{"compound": "Cu2Ga2Sn", "space_group": "P-3m1", "method": "DFT-PBEsol", "unit cell volume [Å³]": 85.89, "number of atoms in the cell": 5}
{"compound": "AgGe2Te4", "space_group": "P-42m", "method": "r2SCAN+rVV10", "unit cell volume [Å³]": 220.7, "number of atoms in the cell": 7, "volume per atom [Å³]": 31.53}
{"compound": "TaTi3Co12", "space_group": "Immm", "method": "MACE-MPA-0 (machine-learned potential)", "remark": "doubtful: it relaxed to a cell whose proportions differ from the given one's by over 8%", "unit cell volume (Z = 2) [Å³]": 384.4, "volume per atom [Å³]": 12.01}
{"compound": "CsGaSe2", "space_group": "C2/m", "method": "r2SCAN+rVV10", "unit cell volume (16 atoms) [Å³]": 533.0}
{"compound": "BaHfWO6", "space_group": "P312", "method": "DFT-r2SCAN", "unit cell volume (9 atoms) [Å³]": 142.2}
{"compound": "RbBe2F5", "space_group": "P321", "method": "r2SCAN+rVV10", "unit cell volume [Å³]": 110.1, "number of formula units Z": 1, "volume per atom [Å³]": 13.76}
{"compound": "Cs2SnTe3", "space_group": "C2/m", "method": "DFT-r2SCAN", "unit cell volume [Å³]": 1188, "number of atoms in the cell": 24}
{"compound": "TiCu4Zn", "space_group": "F-43m", "method": "DFT-r2SCAN", "unit cell volume (24 atoms) [Å³]": 307.0}
{"compound": "Ti2Co", "space_group": "I4/mcm", "method": "DFT-r2SCAN", "unit cell volume (Z = 4) [Å³]": 176.6, "volume per atom [Å³]": 14.72}
{"compound": "BaSnO2", "space_group": "Pmmn", "method": "SevenNet-0 (machine-learned potential)", "unit cell volume [Å³]": 206.4, "number of atoms in the cell": 8}
{"compound": "9R-BaRuO3", "space_group": "R-3m", "method": "r2SCAN+SOC", "unit cell volume (hexagonal axes, Z = 9) [Å³]": 617.5}
{"compound": "Tl3FeO6", "space_group": "Cmc21", "method": "DFT-r2SCAN", "unit cell volume (40 atoms) [Å³]": 546.0}
{"compound": "LaAl", "space_group": "Cmcm", "method": "RPBE", "unit cell volume [Å³]": 437.3, "number of formula units Z": 8}
{"compound": "LaLu(BO3)2", "space_group": "P-1", "method": "DFT-r2SCAN", "unit cell volume (Z = 2) [Å³]": 238.8}
{"compound": "C6H8Cl3NO", "space_group": "P2_1/c", "method": "r2SCAN+rVV10", "unit cell volume (76 atoms) [Å³]": 904.4}
{"compound": "SrSn2O3", "space_group": "P4/nmm", "method": "DFT (LDA)", "unit cell volume (12 atoms) [Å³]": 239.9, "volume per atom [Å³]": 19.99}
{"compound": "AlOsO4", "space_group": "P-1", "method": "DFT-r2SCAN", "unit cell volume (12 atoms) [Å³]": 114.8}
{"compound": "bismuth sulfochloride", "space_group": "P2_1/m", "method": "r2SCAN+D3(BJ)", "unit cell volume (Z = 2) [Å³]": 170.8}
{"compound": "MgAg2TiSe4", "space_group": "I-4", "method": "BEEF-vdW", "unit cell volume [Å³]": 438.2, "number of atoms in the cell": 16}
{"compound": "La2Co3Si", "space_group": "R-3m", "method": "DFT-r2SCAN", "unit cell volume (hexagonal axes, Z = 3) [Å³]": 298.4, "volume per atom [Å³]": 16.58}
{"compound": "CaCe2O4", "space_group": "Fd-3m", "method": "DFT-r2SCAN", "unit cell volume (56 atoms) [Å³]": 1002}
{"compound": "Al4TeSeP2", "space_group": "Fmm2", "method": "DFT (LDA)", "unit cell volume [Å³]": 662.0, "number of formula units Z": 4}
{"compound": "IGZO", "space_group": "R3m", "method": "DFT-PBE", "unit cell volume (hexagonal axes) [Å³]": 258.6, "number of atoms in the cell": 21}
{"compound": "TiVW6", "space_group": "P4/mmm", "method": "DFT-PBEsol", "unit cell volume (8 atoms) [Å³]": 121.9, "volume per atom [Å³]": 15.24}
{"compound": "CaCu5-type YCu5", "method": "DFT-PBEsol", "unit cell volume [Å³]": 85.88, "number of atoms in the cell": 6}
{"compound": "In2B2P3Sb", "space_group": "R3m", "method": "DFT (LDA)", "unit cell volume (hexagonal axes, Z = 3) [Å³]": 466.4, "volume per atom [Å³]": 19.43}
{"compound": "Li3Cu2P2", "space_group": "P3m1", "method": "DFT-r2SCAN", "unit cell volume [Å³]": 104.9, "number of atoms in the cell": 7, "volume per atom [Å³]": 14.99}
{"compound": "V2Al5", "space_group": "P4/mbm", "method": "DFT-PBEsol", "unit cell volume (14 atoms) [Å³]": 215.8}
{"compound": "Tl4Ca8FeTiNb10O39", "space_group": "P1", "method": "r2SCAN+U", "unit cell volume [Å³]": 885.2, "number of formula units Z": 1}
{"compound": "Al3BAs4", "space_group": "P-43m", "method": "PET-OMat-S (machine-learned potential)", "unit cell volume [Å³]": 167.7, "number of formula units Z": 1}
{"compound": "K3RuO3", "space_group": "Cmcm", "method": "DFT-r2SCAN", "unit cell volume (28 atoms) [Å³]": 552.7, "volume per atom [Å³]": 19.74}
{"compound": "YCu2Al", "space_group": "R-3m", "method": "DFT-r2SCAN", "unit cell volume (hexagonal axes, Z = 3) [Å³]": 209.5, "volume per atom [Å³]": 17.46}